First-principles data

Mn7ThO12 [Im-3] by DFT-r2SCAN (remark: the magnetic order is undecided) -> maximum on-site magnetic moment 3.55 μB, μ_0M_s 1.61 T, unsigned degree of spin polarisation at EF 100 %, E(lowest non-FM order) − E(FM) 1 meV per magnetic atom